Computed values

Compound & Space group & Case & Theory & Result \\
\hline
KCeP$_{4}$O$_{12}$ & P2$_{1}$, no. 4 & - & r²SCAN+U & bulk modulus B$_{0}$ 46 GPa \\
V2SSeTe2 & P3m1 & - & rVV10 & lowest q = 0 optical phonon frequency ν$_{opt}$ (minus sign if imaginary) 23.56 cm⁻¹ \\
FeAgSn$_{4}$ & I4/mcm, no. 140 & 119Sn Mössbauer spectroscopy & r2SCAN meta-GGA & δ(Sn) relative to CaSnO$_{3}$ or SnO$_{2}$ 2.34 mm/s; Sn Mössbauer ΔE$_{Q}$ -0.78 mm/s; V$_{zz}$ at the Sn nucleus 8.85 ×10²¹ V/m²; η$_{Q}$(Sn) 0.60 \\
Mn$_{2}$FeGe$_{3}$ & Cmmm, no. 65 & - & DFT-LDA & bulk modulus B$_{0}$ 175 GPa \\